Simulation summary

Ag2PtSc in I4/mmm | r²SCAN | lightness in the CIE L*a*b* color space 76 | CIE 1976 a* coordinate 2 | CIE b* 0.00 | CIE 1976 a,b chroma 2
Co3Cu in R-3m | r²SCAN | lightness in the CIE L*a*b* color space 83 | CIE 1976 a* coordinate 1 | CIE b* 4 | CIE 1976 a,b chroma 4
ZnPt3Sr2Si4 in P-4m2 | r²SCAN | lightness in the CIE L*a*b* color space 79 | CIE 1976 a* coordinate 3 | CIE b* 9 | CIE 1976 a,b chroma 9
Ba2SbTe5 in I4mm | r2SCAN+rVV10 | lightness in the CIE L*a*b* color space 66 | CIE 1976 a* coordinate 2 | CIE b* 7 | CIE 1976 a,b chroma 8
Ag4Mg4La5 in I4/m | r²SCAN | lightness in the CIE L*a*b* color space 82 | CIE 1976 a* coordinate -1 | CIE b* 6 | CIE 1976 a,b chroma 7
SrCu6As4 in I4/mmm | r²SCAN | lightness in the CIE L*a*b* color space 67 | CIE 1976 a* coordinate 8 | CIE b* 1 | CIE 1976 a,b chroma 8
Ag2YbGd in Fm-3m | r²SCAN | lightness in the CIE L*a*b* color space 74 | CIE 1976 a* coordinate 9 | CIE b* -2 | CIE 1976 a,b chroma 9
ZrMg6Y2 in P6/mmm | r²SCAN | lightness in the CIE L*a*b* color space 84 | CIE 1976 a* coordinate -2 | CIE b* 6 | CIE 1976 a,b chroma 7